Simulation summary

Calculations on ordered InP0.6Sb0.4 (space group R3m, #160) with DFT-PBEsol yield a cell volume (hexagonal axes) of 866.9 Å³ and a number of atoms in the cell of 30.
Calculations on Ni2 Se3 (space group P-31c, #163) with DFT-r2SCAN yield a volume of the unit cell of 352.0 Å³ and a number of atoms in the cell of 20.